Simulation summary

Compound; Symmetry; Method; Result
TaNb2W4Ru; R-3m; MACE-MPA-0 (machine-learned potential); "unit cell volume (hexagonal axes) 395.7 Å³; number of formula units Z 3"
AlB5N4P2; Cm; PET-OMAD-S (machine-learned potential); "cell volume 267.0 Å³; number of atoms in the cell 24"
Rh2Sn3Pb; Fmm2; WC; "cell volume V 488.7 Å³; number of atoms in the cell 24; volume per atom 20.36 Å³"
KLi2P; R3m; PET-OMat-S+D3(BJ) (machine-learned potential); "cell volume V (hexagonal axes, 12 atoms) 267.6 Å³; volume per atom 22.30 Å³"
Fe2BP3O12; P63/m; PBE+U; unit cell volume (36 atoms) 434.9 Å³
RbMoTeO6; P-31m; SevenNet-0 (machine-learned potential); "cell volume V 317.7 Å³; number of formula units Z 2"
CaNbF6; R-3m; r2SCAN meta-GGA; "unit cell volume (hexagonal axes) 453.1 Å³; number of atoms in the cell 24"
A7 antimony; -; PET-OMAD-S (machine-learned potential); "volume of the unit cell (hexagonal axes) 178.6 Å³; number of atoms in the cell 6"
BaSeS; Cmcm; r2SCAN+D3(BJ); unit cell volume (Z = 4) 362.2 Å³
Cs3Ag2Br6; I4/mmm; r2SCAN+rVV10; "unit cell volume 802.8 Å³; number of formula units Z 2"
Nb2CN; Imm2; DFT (PBEsol); unit cell volume (Z = 2) 87.51 Å³
BaPbTiSnO6; Pm; DFT (PBEsol); "cell volume V 136.1 Å³; number of atoms in the cell 10"